chalcopyrite cadmium tin phosphide, In replacing Cd, in the growth that favours it most / r2SCAN+rVV10 with HSE06 band edges (remark: further charges may be stable) / formation energy (E_F = E_g/2): -0.04 eV
SnRb₃Br₆ (R3̄) / r2SCAN+rVV10 / volume: 38.3 Å³ per atom
Zn₃Pt₄Fe (Pmma) / DFT-r2SCAN / site-projected magnetic moment of Fe: 3.40 μB
Pt₈Co₃ (C2/m), (113)-oriented surface / DFT-r2SCAN / E_vac − E_F: 5.33 eV
Pu₂CeCa₃N₆ (C2/m) / DFT-r2SCAN / volume: 15.3 Å³ per atom
Ca3Au8Ge3 (C2/m) / DFT-r2SCAN / volume: 20.3 Å³ per atom
PbFCl-type zirconium oxysulfide / DFT-HSE06 / calculated band-gap energy: 1.63 eV
Ca₄BaSi₃ (P4/mmm) / DFT-r2SCAN / Im ε_inter at ħω = 0.5 eV: 7.9 / Im ε_inter at ħω = 0.75 eV: 8.9 / Im ε_inter at ħω = 1 eV: 7.2 / Im ε_inter at ħω = 1.25 eV: 5.2 / Im ε_inter at ħω = 1.5 eV: 6.0 / Im ε_inter at ħω = 2 eV: 8.2
MoVTi₂S₈ (Pmm2) / rev-vdW-DF2 / volume: 18.1 Å³ per atom
Zn₂Rh₅V (I4/mmm) / DFT-r2SCAN / average Bader charge of V: 1.31 e / average Bader charge of Rh: -0.41 e / average Bader charge of Zn: 0.38 e
Ge₃Se₂S (P2₁/m) / r2SCAN+rVV10 / theoretical density: 4.42 g/cm3 / signed distance to the hull of all other phases (positive above): 31 meV per atom / atomization energy per atom: 3.67 eV atom⁻¹ / DOS(E_F): 0.06 per eV per atom
Pu₂ScTl₃Te₆ (C2/m) / r2SCAN+rVV10 / scandium electric field gradient (V_zz): 0.57 ×10²¹ V/m² / (V_xx − V_yy)/V_zz at the Sc site: 0.57 / abs(C_Q) for Sc: 3.05 MHz / highest Sc NQR frequency: 0.631 MHz
stannous chloride (SnCl₂) (P3̄m1), (022̄1)-oriented surface / r2SCAN+rVV10 / specific surface energy: 0.12 J m-2
PtBaGe (Pnma) / DFT-r2SCAN / average QTAIM atomic volume of Ba: 28.3 Å3 / average QTAIM atomic volume of Pt: 27.1 Å3 / average QTAIM atomic volume of Ge: 26.8 Å3
FeHfGe (P6̄2m) / DFT-r2SCAN / B_0: 146 GPa
Mn₆P₂Te₃ (Cmme) / r2SCAN+rVV10 / largest site-resolved magnetic moment: 4.15 μB / saturation magnetic polarisation J_s: 0.00 T / energy of the lowest non-ferromagnetic order relative to the ferromagnetic state: -368.9 meV per magnetic atom